{"compound": "Rb2Cu2MnCl6", "space_group": "C2/m", "method": "HSE06 hybrid DFT", "calculated electronic band gap [eV]": 3.56}
{"compound": "Ti3MoN4", "space_group": "Pm-3m", "method": "r2SCAN meta-GGA", "ΔH_f [eV atom⁻¹]": -1.50}
{"compound": "Bi2GeTe4", "space_group": "R-3m", "expt.": "formation enthalpy = -114 kJ/mol", "method": "r2SCAN+rVV10", "ΔH_f [eV atom⁻¹]": -0.20}
{"compound": "monoclinic Ga2O3 (100)/GaAs (110) junction", "expt.": "the interface of Ga2O3 with GaAs: conduction band offset = 0.9 eV (in size); the interface of GaAs with Ga2O3: valence band offset = 2.6 eV (GaAs's edge is the higher, MBE film, internal photoemission)", "method": "r2SCAN+rVV10 with dielectric-dependent hybrid r2SCAN band edges", "remark": "this method missed its lab check", "valence band lineup (Ga2O3 measured from GaAs) [eV]": -3.26, "conduction band lineup (Ga2O3 measured from GaAs) [eV]": 0.87}
{"compound": "CrZrNbN3", "space_group": "I4mm", "method": "DFT-LDA", "total magnetic moment per atom [μB per atom]": 0.34}
{"compound": "TiPdNiAl", "space_group": "P-6m2", "system": "+2% biaxial strain in the (10-10) plane", "method": "EAM (force field)", "E_strain [meV atom⁻¹]": 3.930, "average in-plane stress (σ_xx + σ_yy)/2 (tensile > 0) [GPa]": 1.906}
{"compound": "LiSr2AgO4", "space_group": "P4/mmm", "system": "-3% uniaxial strain along [001]", "method": "rVV10", "wavenumber of the lowest-lying optical phonon at the Brillouin zone centre (negative if imaginary) [cm^-1]": 109.2}
{"compound": "FeOF", "space_group": "P21", "expt.": "FeOF (rutile, P42/mnm): density = 4.56 g/cm³ (X-ray density, X-ray cell)", "method": "r2SCAN+U", "energy above the convex hull [meV atom⁻¹]": 19, "ρ [g/cm3]": 4.54}
{"compound": "VCrMn2", "space_group": "P4/mmm", "method": "r2SCAN meta-GGA", "N_3d(E_F) of V in states/(eV·V atom)": 0.25, "N_3d(E_F) of Cr in states/(eV·Cr atom)": 0.43, "N_3d(E_F) of Mn in states/(eV·Mn atom)": 0.14}
{"compound": "C12H12N2S2", "space_group": "P21", "method": "HSE06 hybrid DFT", "calculated smallest direct gap [eV]": 3.80, "calculated electronic band gap E_g with SOC included [eV]": 3.72}
{"compound": "Ca5SnSe6", "space_group": "C2/m", "method": "r2SCAN+rVV10", "F_vib(50 K) [meV atom⁻¹]": 26, "F_vib(100 K) [meV atom⁻¹]": 21, "F_vib(200 K) [meV atom⁻¹]": 0.0, "F_vib(298 K) [meV atom⁻¹]": -33, "F_vib(600 K) [meV atom⁻¹]": -178, "F_vib(1000 K) [meV atom⁻¹]": -429}
{"compound": "Ca2HfZrP4", "space_group": "P2/m", "system": "using the Sr2HfZrP4 cell parameters", "method": "HSE06 hybrid DFT", "wavenumber of the lowest-lying optical phonon at the Brillouin zone centre (negative if imaginary) [cm^-1]": 36.19}